1. In2Sn2BiSb (P-4m2): rMS-RPBEl unit cell volume (6 atoms) 196.5 Å³
2. Bi1 S4 Ta1 (I4_1/a, #88): GAM unit cell volume 615.8 Å³, number of formula units Z 4
3. cooperite (platinum monosulfide): PET-OMAD-S (machine-learned potential) unit cell volume 73.18 Å³, number of formula units Z 2, volume per atom 18.29 Å³
4. Ga1 In3 Se4 (R3m, #160): rev-vdW-DF2 unit cell volume (hexagonal axes) 686.1 Å³, number of formula units Z 3
5. orthorhombic indium monosulfide (Pnnm, #58): HSE06+D3 unit cell volume 181.4 Å³, number of atoms in the cell 8, volume per atom 22.67 Å³
6. Ba8CaNi7F32 (P1): r²SCAN+U unit cell volume 718.6 Å³, number of atoms in the cell 48
7. Ge6 Si5 Zr1 (C2, #5): SevenNet-l3i5 (machine-learned potential) unit cell volume (24 atoms) 548.8 Å³
8. S1 Se1 Sn2 (P4/nmm, #129): PBEsol unit cell volume (8 atoms) 200.2 Å³
9. Al1 As8 B7 (Fmm2, #42): MACE-MPA-0+D3(BJ) (machine-learned potential) unit cell volume (Z = 4) 1230 Å³
10. Ba4 I2 O1 Pt1 (P2/m, #10): r²SCAN unit cell volume (8 atoms) 281.9 Å³
11. Au2 Co1 Ir1 Sr8 (I4/mmm, #139): PBEsol unit cell volume (24 atoms) 787.7 Å³, volume per atom 32.82 Å³
12. BaIr2P2 (I4/mmm): PET-OMAD-S (machine-learned potential) unit cell volume 194.5 Å³, number of atoms in the cell 10, volume per atom 19.45 Å³
13. Ce1 Li1 Sn2 (Cmcm, #63): r²SCAN unit cell volume (16 atoms) 396.5 Å³
14. CaBr2 (Fm-3m): CHGNet 0.3.0 (machine-learned potential) unit cell volume (12 atoms) 365.2 Å³, volume per atom 30.44 Å³
15. Ga1 Hg1 Sb1 Te1 (R3m, #160): PBEsol unit cell volume (hexagonal axes) 375.8 Å³, number of atoms in the cell 12
16. Ni8 Te1 (I4/mmm, #139): r²SCAN unit cell volume 207.2 Å³, number of atoms in the cell 18
17. olivine-type Mn2SiS4 (Pnma): r²SCAN unit cell volume (Z = 4) 551.3 Å³, volume per atom 19.69 Å³
18. Ca1 Pt4 Sn12 (Im-3, #204): r²SCAN unit cell volume 849.3 Å³, number of atoms in the cell 34
19. manganese gallate (Fd-3m, #227): PET-OMat-S (machine-learned potential) unit cell volume (Z = 8) 633.9 Å³
20. AgAl (P3m1): PET-OMat-S (machine-learned potential) unit cell volume 68.29 Å³, number of formula units Z 2
21. Co2 Si2 Y1 (I4/mmm, #139): PET-OMat-S (machine-learned potential) unit cell volume (Z = 2) 146.4 Å³
22. Co4 Ge2 Hf1 (P4_2/mnm, #136): PBE unit cell volume 185.1 Å³, number of atoms in the cell 14
23. Pb4 S1 Se2 Te1 (Cm, #8): LDA unit cell volume 441.0 Å³, number of formula units Z 2
24. Lu2 Ni2 O5 (Pbam, #55): PBE+U unit cell volume (18 atoms) 200.5 Å³